First-principles data

Y2ZnSe4 spinel, Zn_{Y}; r2SCAN+rVV10 with HSE06 band edges; ZPL position for electron capture by a center of charge 0: 0.63 eV; Franck–Condon shift for electron capture at charge 0: 0.48 eV; average phonon energy ⟨ħω⟩ for electron trapping at a defect of charge 0: 18 meV; S (Huang–Rhys, lower bound) for e⁻ capture at q = 0: 26.3; classical activation energy for non-radiative electron capture by a centre of charge 0: 0.01 eV
Ba2Sc2(B2O5)(BO3)2 (#15), Zr_{Sc}, 4c site (0.25, 0.25, 0); r2SCAN with HSE06 band edges (remark: further charges may be stable); zero-phonon transition energy for hole capture by the q = 0 defect: 4.40 eV; relaxation energy for hole capture in charge state 0: 1.00 eV; mean phonon energy ħω for hole capture at q = 0: 90 meV; lower limit of the Huang-Rhys parameter for hole capture at q = 0: 11.1; classical energy barrier for hole capture by multiphonon emission at charge 0: 2.89 eV; E_em (radiative h⁺ capture, initial charge 0): 3.40 eV
rutile TiO2 (#136), Rh_{Ti}; HSE06 hybrid DFT; ZPL position for electron capture by a center of charge 0: 2.23 eV; Franck–Condon shift for electron capture at charge 0: 0.70 eV; average phonon energy ⟨ħω⟩ for electron trapping at a defect of charge 0: 85 meV; S (Huang–Rhys, lower bound) for e⁻ capture at q = 0: 8.3; classical activation energy for non-radiative electron capture by a centre of charge 0: 0.83 eV; emission maximum assuming radiative electron capture by a center of charge 0: 1.53 eV
CdZn2S3 (#9), Vac_{Zn}, position 4a, x/a = 0.0, y/b = 0.25, z/c = 0.5; r2SCAN with HSE06 band edges; ZPL position for electron capture by a center of charge -1: 1.61 eV; Franck–Condon shift for electron capture at charge -1: 0.38 eV; average phonon energy ⟨ħω⟩ for electron trapping at a defect of charge -1: 22 meV; S (Huang–Rhys, lower bound) for e⁻ capture at q = -1: 17.2; classical activation energy for non-radiative electron capture by a centre of charge -1: 0.98 eV; emission maximum assuming radiative electron capture by a center of charge -1: 1.23 eV
Mg3TeSe2 (#9), Vac_{Te}; r2SCAN+rVV10 with HSE06 band edges (remark: further charges may be stable); zero-phonon transition energy for hole capture by the q = 0 defect: 1.68 eV; mean phonon energy ħω for hole capture at q = 0: 24 meV; classical energy barrier for hole capture by multiphonon emission at charge 0: 0.09 eV
Ca2PdO4 (#55), N_{O}, Wyckoff position 4g (0.21, 0.05, 0); r2SCAN with HSE06 band edges; zero-phonon transition energy for hole capture by the q = -1 defect: 1.94 eV; relaxation energy for hole capture in charge state -1: 0.47 eV; mean phonon energy ħω for hole capture at q = -1: 51 meV; lower limit of the Huang-Rhys parameter for hole capture at q = -1: 9.2; classical energy barrier for hole capture by multiphonon emission at charge -1: 1.16 eV; E_em (radiative h⁺ capture, initial charge -1): 1.47 eV
Na3AsS3 (#198), F_{S}; r2SCAN with HSE06 band edges; ZPL position for electron capture by a center of charge +1: 2.04 eV; classical activation energy for non-radiative electron capture by a centre of charge +1: 0.02 eV
LaSiBO5 stillwellite (#144), B_{Si}; r2SCAN with HSE06 band edges; ZPL position for electron capture by a center of charge 0: 5.65 eV; Franck–Condon shift for electron capture at charge 0: 1.54 eV; average phonon energy ⟨ħω⟩ for electron trapping at a defect of charge 0: 71 meV; S (Huang–Rhys, lower bound) for e⁻ capture at q = 0: 21.7; classical activation energy for non-radiative electron capture by a centre of charge 0: 2.75 eV; emission maximum assuming radiative electron capture by a center of charge 0: 4.11 eV
AgCu3O2 (#166), Cl_{O}; r2SCAN with HSE06 band edges (remark: further charges may be stable); zero-phonon transition energy for hole capture by the q = 0 defect: 1.07 eV; relaxation energy for hole capture in charge state 0: 0.10 eV; mean phonon energy ħω for hole capture at q = 0: 29 meV; classical energy barrier for hole capture by multiphonon emission at charge 0: 2.27 eV; E_em (radiative h⁺ capture, initial charge 0): 0.97 eV; free-to-bound emission linewidth at 300 K (hole capture in charge state 0): 0.18 eV
yavapaiite-type BaGe(PO4)2 (#12), Sb_{Ge}; r2SCAN with HSE06 band edges; zero-phonon transition energy for hole capture by the q = -1 defect: 3.50 eV; relaxation energy for hole capture in charge state -1: 1.64 eV; mean phonon energy ħω for hole capture at q = -1: 64 meV; E_em (radiative h⁺ capture, initial charge -1): 1.86 eV; free-to-bound emission linewidth at 300 K (hole capture in charge state -1): 0.83 eV
Ba2(BO3)Br (#164), Vac_{O}; r2SCAN with HSE06 band edges (remark: further charges may be stable); zero-phonon transition energy for hole capture by the q = +1 defect: 2.62 eV; relaxation energy for hole capture in charge state +1: 1.90 eV
Ba3ThSe5S2 (Imm2), P on S's site; r2SCAN+rVV10 with HSE06 band edges; ZPL position for electron capture by a center of charge 0: 1.32 eV; Franck–Condon shift for electron capture at charge 0: 0.47 eV; average phonon energy ⟨ħω⟩ for electron trapping at a defect of charge 0: 23 meV; S (Huang–Rhys, lower bound) for e⁻ capture at q = 0: 20.3; classical activation energy for non-radiative electron capture by a centre of charge 0: 0.38 eV; emission maximum assuming radiative electron capture by a center of charge 0: 0.85 eV
Ba2NdSbO6 (#148), Vac_{O}; r2SCAN with HSE06 band edges (remark: further charges may be stable); ZPL position for electron capture by a center of charge +1: 2.87 eV; Franck–Condon shift for electron capture at charge +1: 1.26 eV; average phonon energy ⟨ħω⟩ for electron trapping at a defect of charge +1: 52 meV; S (Huang–Rhys, lower bound) for e⁻ capture at q = +1: 24.2; classical activation energy for non-radiative electron capture by a centre of charge +1: 0.51 eV; emission maximum assuming radiative electron capture by a center of charge +1: 1.60 eV
α-MoO3, O_{i}; r2SCAN+rVV10 with HSE06 band edges; zero-phonon transition energy for hole capture by the q = 0 defect: 1.74 eV; relaxation energy for hole capture in charge state 0: 1.04 eV; E_em (radiative h⁺ capture, initial charge 0): 0.70 eV; free-to-bound emission linewidth at 300 K (hole capture in charge state 0): 0.66 eV
SrY2O4 (Pnma), Y vacancy, site 4c at 0.08 0.25 0.39; r2SCAN with HSE06 band edges (remark: further charges may be stable); ZPL position for electron capture by a center of charge -2: 3.41 eV; Franck–Condon shift for electron capture at charge -2: 1.10 eV; average phonon energy ⟨ħω⟩ for electron trapping at a defect of charge -2: 47 meV; S (Huang–Rhys, lower bound) for e⁻ capture at q = -2: 23.4; classical activation energy for non-radiative electron capture by a centre of charge -2: 1.22 eV; emission maximum assuming radiative electron capture by a center of charge -2: 2.31 eV
TbSF (#129), S_{i}; r2SCAN with HSE06 band edges; ZPL position for electron capture by a center of charge +1: 1.44 eV; Franck–Condon shift for electron capture at charge +1: 0.49 eV; average phonon energy ⟨ħω⟩ for electron trapping at a defect of charge +1: 34 meV; S (Huang–Rhys, lower bound) for e⁻ capture at q = +1: 14.6; classical activation energy for non-radiative electron capture by a centre of charge +1: 0.46 eV; emission maximum assuming radiative electron capture by a center of charge +1: 0.95 eV
ZnSiAsP (#24), Vac_{Zn}; r2SCAN with HSE06 band edges (remark: further charges may be stable); ZPL position for electron capture by a center of charge +2: 1.34 eV; Franck–Condon shift for electron capture at charge +2: 0.20 eV; average phonon energy ⟨ħω⟩ for electron trapping at a defect of charge +2: 31 meV; S (Huang–Rhys, lower bound) for e⁻ capture at q = +2: 6.5; classical activation energy for non-radiative electron capture by a centre of charge +2: 1.61 eV; emission maximum assuming radiative electron capture by a center of charge +2: 1.14 eV
Ba2GaNbO6 (#225), H_{i}; r2SCAN with HSE06 band edges; zero-phonon transition energy for hole capture by the q = 0 defect: 3.92 eV; relaxation energy for hole capture in charge state 0: 0.89 eV; mean phonon energy ħω for hole capture at q = 0: 78 meV; lower limit of the Huang-Rhys parameter for hole capture at q = 0: 11.4; classical energy barrier for hole capture by multiphonon emission at charge 0: 2.58 eV; E_em (radiative h⁺ capture, initial charge 0): 3.03 eV